Simulation summary

CaBe2As2 (P-3m1), (11-20) slab, 11.4-Å-thick slab by SCAN (remark: doubtful: it includes the strain energy of another functional's geometry) -> surface energy 0.72 J/m2
Sr2Ta3N6 (C2/m), (001) slab, a different cut by GGA-PBE -> surface energy 1.68 J/m2
ScPd2Hg (Fm-3m), (110) slab by r²SCAN+rVV10 -> surface energy 1.41 J/m2
Cs2CuHSe2 (C2/m), (100) slab, a different cut by r²SCAN+rVV10 -> surface energy 0.15 J/m2
NiCuZn3Sb3 (P3m1), (0001) slab, non-spin-polarized by r²SCAN -> surface energy 0.61 J/m2
NiRhBi2 (P-3m1), (10-11) slab, non-spin-polarized by r²SCAN -> surface energy 0.61 J/m2
BeHg2Zn (P2_1), (001) slab, 18.8-Å-thick slab by PW91 (remark: doubtful: it includes the strain energy of another functional's geometry) -> surface energy -0.18 J/m2
CsGaSe3 (P21/c), (010) surface, 19.2 Å film by vdW-DF-cx (remark: doubtful: it includes the strain energy of another functional's geometry) -> surface energy 0.23 J/m2
HfTaSi2 (R-3m), (11-20) slab, 7.3-Å-thick slab by PET-OMat-S (machine-learned potential) -> surface energy 1.75 J/m2
Sc3InN4 (P4/mmm), (110) surface, 6.8 Å film by GGA-PBEsol -> surface energy 1.19 J/m2
Sc5Pt9Si7 (P-6), (20-21) surface by r²SCAN -> surface energy 1.68 J/m2
β-cobalt monoaluminide, (110) slab, 12.1-Å-thick slab by EAM (force field) -> surface energy 2.84 J/m2
WRuO4 (Cmmm), (100) slab, 6.8-Å-thick slab by r²SCAN (remark: doubtful: it includes the strain energy of another functional's geometry) -> surface energy 1.31 J/m2
InAlP2 (R3m), (11-20) surface, 4.0 Å film by PET-OMAD-S (machine-learned potential) -> surface energy 0.68 J/m2
W3SiGe5 (Fmm2), (010) slab, 14.1-Å-thick slab by MACE-MPA-0 (machine-learned potential) -> surface energy 1.21 J/m2
L21 ScAu2In, (110) slab, 9.5-Å-thick slab by WC (remark: doubtful: it includes the strain energy of another functional's geometry) -> surface energy 1.13 J/m2
CsNi2Sb2 (I4/mmm), (103) slab, non-spin-polarized by r²SCAN (remark: perhaps lowered by a distortion) -> surface energy 0.36 J/m2
chalcopyrite CuTlSe2, (110) slab, 6.2-Å-thick slab by GGA-PBE (remark: doubtful: it includes the strain energy of another functional's geometry) -> surface energy 0.36 J/m2
β-thorium chloride, (110) slab, 14.9-Å-thick slab by MACE-MPA-0 (machine-learned potential) -> surface energy 0.16 J/m2
AuCu3-type ThSn3 (Pm-3m), (221) surface by GGA-PBE -> surface energy 0.69 J/m2
LiBa2I5 (I4/mcm), (102) slab by r²SCAN+rVV10 -> surface energy 0.23 J/m2
PtGa (P213), (210) surface by r²SCAN -> surface energy 1.30 J/m2
zirconium silicon telluride (I4/mmm), (001) slab by r²SCAN -> surface energy 0.02 J/m2
AcRh2Si2 (I4/mmm), (001) slab by r²SCAN -> surface energy 1.20 J/m2